compound; symmetry; theory; remark; result
Ru5RhCo10; #21; PBEsol; "doubtful; another spin order may be lower"; total magnetic moment per formula unit 7.36 μB
Y3BiO6; #206; HSE06; -; magnetic moment per formula unit 0.00 μB
half-Heusler NbRuSb; #216; r²SCAN+rVV10; -; magnetic moment 0.00 μB/formula unit
SrIrO4; #13; r2SCAN; -; total spin moment 0.00 μB per formula unit
Li11ScZr4Nb4Te8O48; #1; r²SCANh; -; magnetic moment 0.00 μB/formula unit
Sr4AlMoO8; Cmmm; r²SCAN+U; -; M_tot per f.u. 0.00 μB
Ni2Cd3Si; #227; r2SCAN; -; net moment 0.00 μB/formula unit
BaCaNH; #186; r²SCAN+rVV10; -; total spin moment 0.00 μB per formula unit